Calculated properties

## silica (10-10) [P3221] covered by lanthanum chromite (110) [Pnma]
r2SCAN+rVV10 results
shortest interatomic distance across the interface: 1.61 angstrom

## potassium selenide (111) [Fm-3m] covered by copper (111) [Fm-3m], coincidence cell 2
r2SCAN+rVV10 results
shortest interatomic distance across the interface: 2.53 angstrom
interface dipole Δ: 4.17 eV

## calcium zirconate (010) [Pnma] covered by yttrium disilicide (10-10) [P6/mmm]
r2SCAN+rVV10 results
shortest interatomic distance across the interface: 1.76 angstrom
interface dipole Δ: 1.22 eV

## strontium titanate (100) [Pm-3m] covered by Ti8C5 (01-12) [R-3m]
r2SCAN+rVV10 results
shortest interatomic distance across the interface: 1.98 angstrom
interface dipole Δ: -0.124 eV

## yttrium oxide (110) [Ia-3] covered by Nb5Te4 (110) [I4/m]
r2SCAN+rVV10 results
shortest interatomic distance across the interface: 2.05 angstrom
interface dipole Δ: 1.58 eV

## magnesium germanium arsenide (001) [I-42d] covered by indium phosphide (100) [F-43m]
r2SCAN+rVV10 results
shortest interatomic distance across the interface: 2.35 angstrom

## lithium sulfide (111) [Fm-3m] covered by Ti5Si4 (100) [P41212]
r2SCAN+rVV10 results
shortest interatomic distance across the interface: 2.47 angstrom
interface dipole Δ: 1.87 eV

## cadmium selenide (11-20) [P63mc] covered by MnIr (110) [P4/mmm]
r2SCAN+rVV10 results
shortest interatomic distance across the interface: 2.50 angstrom
interface dipole Δ: 0.61 eV

## P6/mmm BaAg5(11-21) on Pmc21 AlGaN2(100) [wurtzite (11-20)]
r2SCAN+rVV10 results
shortest interatomic distance across the interface: 2.23 angstrom
interface dipole Δ: -1.24 eV

## silicon (100) [Fd-3m] covered by barium hydride bromide (001) [P4/nmm], coincidence cell 2
r2SCAN+rVV10 results
shortest interatomic distance across the interface: 2.67 angstrom
interface dipole Δ: -0.603 eV

## Pm-3m VIr3(110) on P63mc AlN(11-20)
r2SCAN+rVV10 results
shortest interatomic distance across the interface: 2.05 angstrom
interface dipole Δ: 0.264 eV

## lead tetrafluoride (001) [I4/mmm] covered by TiRu (100) [Pm-3m]
r2SCAN+rVV10 results
shortest interatomic distance across the interface: 1.94 angstrom
interface dipole Δ: -4.27 eV

## TmNiSb (110) [F-43m] covered by silver (111) [Fm-3m]
r2SCAN+rVV10 results
shortest interatomic distance across the interface: 2.64 angstrom
interface dipole Δ: 0.724 eV

## indium oxide (100) [Ia-3] covered by rhodium (100) [Fm-3m]
r2SCAN+rVV10 results
shortest interatomic distance across the interface: 1.91 angstrom

## Ca3VN3 (010) [Cmcm] covered by silver (111) [Fm-3m]
r2SCAN+rVV10 results
shortest interatomic distance across the interface: 2.44 angstrom
interface dipole Δ: 2.22 eV

## AlInAs2 (100) [P-4m2] [zincblende (110)] covered by nickel arsenide (10-10) [P63/mmc]
r2SCAN+rVV10 results
shortest interatomic distance across the interface: 2.41 angstrom
interface dipole Δ: 0.42 eV